Computed values

[r2SCAN meta-GGA] Ba2Mg0.75Zn0.25TeO6 (space group Fm-3m, no. 225), random mixed crystal: ΔHf = -2.44 eV/atom